Task: estimate the r2SCAN result for intermetallic AuAg (space group Pmma, #51).
Answer: lattice constant a 4.813 Å, lattice constant b 2.851 Å, lattice constant c 5.077 Å, density 14.53 g/cm³ and mean distance to the nearest neighbour 2.851 Å

Task: estimate the r2SCAN result for Ga substituting for Cu in Pt7Cu (space group Fm-3m) (1 in 4).
Answer: lattice constant a 7.816 Å, mean distance from the doped site to its 12 nearest neighbours 2.767 Å and change in volume per atom 0.399 %